Task: estimate the r²SCAN+rVV10 result for Rb4Tl3AgCl8 in R-3m.
Answer: cell volume V (hexagonal axes, 48 atoms) 1529 Å³

Q: What does DFT-PBEsol give for ordered Hg0.5Zn0.5Se in P6_3mc?
A: The unit cell volume is 204.5 Å³, the number of atoms in the cell is 8 and the volume per atom is 25.57 Å³.

Q: What does DFT (r2SCAN) give for Ag2F3 in P4/mmm?
A: The cell volume V is 87.83 Å³, the number of formula units Z is 1 and the volume per atom is 17.57 Å³.

Q: What does r²SCAN+rVV10 give for Ag5S3 in P2_1?
A: The volume of the conventional unit cell is 1277 Å³ and the number of atoms in the cell is 64.

Q: What does r²SCAN+rVV10 give for Rb3AlP2 in Ibam?
A: The cell volume (24 atoms) is 749.8 Å³.

Q: What does r²SCAN+U+rVV10 give for Bi2NiHfO6 in P21/c?
A: The volume of the conventional unit cell is 526.8 Å³, the number of formula units Z is 4 and the volume per atom is 13.17 Å³.

Q: What does DFT (r2SCAN) give for LaAl in Cmcm?
A: The cell volume V (16 atoms) is 425.1 Å³.

Q: What does PET-OMAD-S (machine-learned potential) give for SnSiGe2 in R3m?
A: The volume of the unit cell (hexagonal axes, 12 atoms) is 296.6 Å³.

Task: estimate the DFT-PBEsol result for CrB-type niobium monoboride.
Answer: cell volume V (8 atoms) 89.69 Å³ and volume per atom 11.21 Å³

Q: What does DFT (r2SCAN) give for YScHf2Ag2 in P-1?
A: The volume of the unit cell is 263.7 Å³ and the number of formula units Z is 2.

Task: estimate the DFT (r2SCAN) result for LiYTe2 in I4_1/amd.
Answer: unit-cell volume (Z = 4) 464.2 Å³ and volume per atom 29.01 Å³

Task: estimate the DFT (r2SCAN) result for MgCd2Zn5O8 in Pm.
Answer: volume of the conventional unit cell 206.1 Å³ and number of atoms in the cell 16

Q: What does DFT-PBEsol give for Ti2CuAlPt in Amm2?
A: The unit-cell volume (Z = 4) is 288.1 Å³.

Task: estimate the GAM result for Cr2MoRh6Pt3 in C2/m.
Answer: unit cell volume 350.8 Å³, number of atoms in the cell 24 and volume per atom 14.62 Å³

Q: What does EAM (force field) give for ZrTiPd in P4/nmm (remark: doubtful: it relaxed to a cell whose proportions differ from the given one's by over 8%)?
A: The cell volume is 114.0 Å³, the number of atoms in the cell is 6 and the volume per atom is 19.01 Å³.

Task: estimate the DFT (r2SCAN) result for Li2FeVO4 in Cm.
Answer: cell volume 138.4 Å³ and number of formula units Z 2

Q: What does rev-vdW-DF2 give for alpha-CsHF2 in I4/mcm?
A: The unit-cell volume (Z = 4) is 293.3 Å³ and the volume per atom is 18.33 Å³.

Task: estimate the SevenNet-l3i5 (machine-learned potential) result for marcasite-type ruthenium diphosphide.
Answer: volume of the conventional unit cell 88.43 Å³ and number of atoms in the cell 6

Q: What does DFT-PBE give for HfZrGeTiO8 in P2?
A: The unit cell volume (12 atoms) is 154.0 Å³ and the volume per atom is 12.83 Å³.

Task: estimate the DFT-PBEsol result for MgZnO2 in Cm.
Answer: unit cell volume 284.5 Å³ and number of formula units Z 6

Task: estimate the DFT-PBEsol result for Ti3MnFe2 in P4/mmm.
Answer: unit cell volume (6 atoms) 75.01 Å³

Q: What does SevenNet-0+D3(BJ) (machine-learned potential) give for Rb2Cu2Ti2PN3 in Fmm2?
A: The cell volume V (40 atoms) is 747.0 Å³.

Q: What does r²SCAN+U give for NiScAlO4 in Imma?
A: The unit cell volume (28 atoms) is 291.8 Å³.

Q: What does DFT-PBEsol give for CuPt-type In0.5Ga0.5P?
A: The unit cell volume (hexagonal axes, 12 atoms) is 272.5 Å³.

Task: estimate the r²SCAN+rVV10 result for C11H12BrClN2O2 in P-1.
Answer: volume of the conventional unit cell (58 atoms) 610.2 Å³

Task: estimate the rVV10 result for Sn2S3 in R-3m.
Answer: unit cell volume (hexagonal axes) 753.3 Å³ and number of formula units Z 6

Task: estimate the PET-MAD-S 1.6 (machine-learned potential) result for SrCu2SiSe2Te2 in C2.
Answer: volume of the unit cell 414.1 Å³, number of atoms in the cell 16 and volume per atom 25.88 Å³

Q: What does DFT (r2SCAN) give for SrPb2Te2Se in C2/m?
A: The unit cell volume is 813.8 Å³, the number of atoms in the cell is 24 and the volume per atom is 33.91 Å³.

Q: What does r²SCAN+rVV10 give for C13H13ClN2OS in P-1?
A: The unit cell volume (Z = 2) is 652.2 Å³.

Task: estimate the SG4 result for Cu2InBSe4 in I-4.
Answer: cell volume (Z = 2) 321.4 Å³ and volume per atom 20.09 Å³

Task: estimate the PET-OMat-S (machine-learned potential) result for HfVZn in P4/nmm.
Answer: cell volume V (Z = 2) 100.9 Å³ and volume per atom 16.82 Å³

Q: What does PET-OMat-S (machine-learned potential) give for Ru2Co3Ni2 in R3m?
A: The cell volume V (hexagonal axes) is 249.9 Å³, the number of atoms in the cell is 21 and the volume per atom is 11.90 Å³.